Calculated properties

1. Ti2CuZn3 [Fmmm]: r²SCAN conventional cell volume 697.9 Å³, number of formula units Z 8